Computed values

Ba8Bi4O17 (Cm)
functional: r2SCAN with spin–orbit coupling
energy separation of the spin-split valence bands: 0.00 meV
conduction-band spin splitting: 7 meV
linear spin-splitting coefficient of the conduction band: 0.10 eV Å

FrPaCl6 (R-3m)
functional: r2SCAN with spin–orbit coupling
energy separation of the spin-split valence bands: 0.00 meV
spin-splitting parameter α of the valence band: 0.00 eV Å
conduction-band spin splitting: 0.00 meV
linear spin-splitting coefficient of the conduction band: 0.00 eV Å

Ba2InAsO (P21/m)
functional: r2SCAN with spin–orbit coupling
energy separation of the spin-split valence bands: 0.00 meV
spin-splitting parameter α of the valence band: 0.00 eV Å
conduction-band spin splitting: 0.00 meV
linear spin-splitting coefficient of the conduction band: 0.00 eV Å

RhSbO4 (Imma)
functional: r2SCAN with spin–orbit coupling
energy separation of the spin-split valence bands: 0.00 meV
spin-splitting parameter α of the valence band: 0.00 eV Å
conduction-band spin splitting: 0.00 meV
linear spin-splitting coefficient of the conduction band: 0.00 eV Å

MgScAlO4 (R3m)
functional: r2SCAN with spin–orbit coupling
energy separation of the spin-split valence bands: 9 meV
conduction-band spin splitting: 0.00 meV

Zn2ScSbO6 (R3)
functional: r2SCAN with spin–orbit coupling
energy separation of the spin-split valence bands: 17 meV
spin-splitting parameter α of the valence band: 0.07 eV Å
conduction-band spin splitting: 0.00 meV

C10H14Cl2N2O2Pd (P-1)
functional: r2SCAN with spin–orbit coupling
energy separation of the spin-split valence bands: 0.00 meV
spin-splitting parameter α of the valence band: 0.00 eV Å
conduction-band spin splitting: 0.00 meV
linear spin-splitting coefficient of the conduction band: 0.00 eV Å

Sr4SiAs4 (P-43n)
functional: r2SCAN with spin–orbit coupling
energy separation of the spin-split valence bands: 0.00 meV
conduction-band spin splitting: 0.00 meV

Cs3SbF6 (R3)
functional: r2SCAN with spin–orbit coupling
energy separation of the spin-split valence bands: 0.00 meV
conduction-band spin splitting: 62 meV

Cs2AgBiBr6 double perovskite
functional: r2SCAN with spin–orbit coupling
energy separation of the spin-split valence bands: 0.00 meV
spin-splitting parameter α of the valence band: 0.00 eV Å
conduction-band spin splitting: 0.00 meV
linear spin-splitting coefficient of the conduction band: 0.00 eV Å

Sb2TeS2 (C2/m)
functional: r2SCAN with spin–orbit coupling
energy separation of the spin-split valence bands: 0.00 meV
spin-splitting parameter α of the valence band: 0.00 eV Å
conduction-band spin splitting: 0.00 meV
linear spin-splitting coefficient of the conduction band: 0.00 eV Å

CsCuTeBr6 (C2)
functional: r2SCAN with spin–orbit coupling
energy separation of the spin-split valence bands: 24 meV
conduction-band spin splitting: 210 meV